| formula | symmetry | method | result |
|---|---|---|---|
| Pt3PdGe2Si2 | Pm | PET-MAD-S 1.6 (machine-learned potential) | conventional cell volume (Z = 1) 125.8 Å³; volume per atom 15.72 Å³ |
| Fe₅Li₂S₈ | C2/m, No. 12 | r²SCAN | unit cell volume 514.5 Å³; number of formula units Z 2 |
| LuO2 | C2/m | GGA-PBEsol | conventional cell volume 144.2 Å³; number of atoms in the cell 12 |
| Ni8PtGa18S36 | C2/m | r2SCAN+rVV10 | cell volume V (126 atoms) 2460 Å³ |